Computed values

Formula  Symmetry  System  Functional  Result
Mo₃SeCl₇  No. 8  -  r2SCAN+U+rVV10  Mo 4d PDOS per atom integrated over occupied states 4.7; VBM-referenced center of mass of the occupied Mo 4d partial DOS -2.54 eV; Se 4p PDOS per atom integrated over occupied states 4.2; VBM-referenced center of mass of the occupied Se 4p partial DOS -2.18 eV; Cl 3p PDOS per atom integrated over occupied states 5.4; VBM-referenced center of mass of the occupied Cl 3p partial DOS -3.16 eV
Sc₄Mo₂Ga₃C₃  No. 15  -  r2SCAN  zz component of the Mo electric-field-gradient tensor in its principal axis system 5.60 ×10²¹ V/m²; (Vxx − Vyy)/Vzz at the Mo site 0.72; magnitude of e²qQ/h at the Mo site 2.98 MHz; highest zero-field quadrupole resonance frequency of the Mo nuclei 0.825 MHz
SrLa₂Ag₃  No. 123  -  r2SCAN  superconducting pairing gap 0.15 meV; superconducting gap spread 26 %; London penetration depth λL 58 nm; coherence length in the superconducting state 450 nm; electronic specific heat coefficient γ including electron-phonon enhancement 17 mJ/(K² mol of formula units); spin-summed Fermi-level DOS 0.77 per eV per atom
AgAlGe₂O₆  No. 15  holes in the valence band  r2SCAN+SOC  Seebeck coefficient (1e+18 cm⁻³ doping, 900 K) 767 μV/K; Seebeck coefficient (1e+19 cm⁻³ doping, 900 K) 568 μV/K; Seebeck coefficient (1e+20 cm⁻³ doping, 900 K) 370 μV/K; Seebeck coefficient (1e+21 cm⁻³ doping, 900 K) 170 μV/K